According to r2SCAN, hexagonal LaCo3Ga2 in P6/mmm has a magnetic moment of 0.00 μB per formula unit.

According to r²SCAN+U+rVV10, Cr2TaO6 in C2/m has a net magnetic moment per formula unit of 0.00 μB.

According to HLE16, RbMgCrCl6 in P312 has a net moment per formula unit of 3.00 μB.

At the r2SCAN level, rhombohedral La2CF in R-3m shows a total magnetic moment of 0.00 μB/formula unit.

At the r²SCAN+rVV10 level, monoclinic CuAl2Te3I in Cm shows a magnetic moment per formula unit of 0.00 μB.

According to r²SCAN+U, orthorhombic AlTi15O32 in Cmmm has a magnetic moment of 0.00 μB/formula unit.

At the r2SCAN level, V2Re2RuSi in Cmmm shows a magnetic moment of 0.00 μB/formula unit.

According to r2SCAN, rhombohedral Co3Al4 in R-3m (remark: the magnetic order is undecided) has a total spin moment of 1.09 μB/formula unit.

At the optB88-vdW level, monoclinic Co2GeSi in P2_1/m shows a magnetic moment of 0.43 μB per formula unit.

At the HSE06+D3 level, In(CH2N2)(CH3PO3N2)(CH5PO3N2)2(OH)·2H2O in P1 shows a magnetic moment of 0.00 μB/formula unit.

According to PBE, hexagonal KLiCrO4 in P6_3 has a net magnetic moment of 0.00 μB per formula unit.

At the r²SCAN+rVV10 level, hexagonal CaHSBr in P6_3mc shows a magnetic moment of 0.00 μB per formula unit.

At the revPBE level, RhCu in P-6m2 (remark: doubtful) shows a total magnetic moment of 0.31 μB/formula unit.

According to r2SCAN, tetragonal UAu2Si2 in P4/nmm has a magnetic moment of 0.00 μB per formula unit.

According to HSE06, tetragonal ErZrBi in P4/nmm (remark: another spin order may be lower) has a magnetic moment of 2.24 μB per formula unit.

According to r²SCAN+U, monoclinic Sr2CdUO6 in P2_1/c has a total spin moment per formula unit of 0.00 μB.

At the r²SCANh level, tetragonal NaLaOS in P4/nmm shows a magnetic moment of 0.00 μB per formula unit.

At the r²SCAN+rVV10 level, triclinic Ag3(CO3)2 in P-1 shows a net magnetic moment of 0.00 μB per formula unit.

At the r2SCAN level, cubic Bi4Pt4O13 in F-43m shows a magnetic moment per formula unit of 0.00 μB.

According to r2SCAN, VPdAu2 in P21/m has a magnetic moment per formula unit of 0.00 μB.

According to r2SCAN, orthorhombic Rb2NpF6 in Cmcm has a total magnetic moment of 0.00 μB per formula unit.

At the PBEsol level, MoReTe4 in P-6m2 (remark: another spin order may be lower) shows a net moment of 0.53 μB per formula unit.

At the PBEsol level, cubic Ba2FeTaO6 in Fm-3m (remark: other calculations of this phase find no net moment) shows a total spin moment per formula unit of 5.0 μB.

According to r2SCAN, monoclinic LiCaGaN2 in P2_1/c has a magnetic moment of 0.00 μB/formula unit.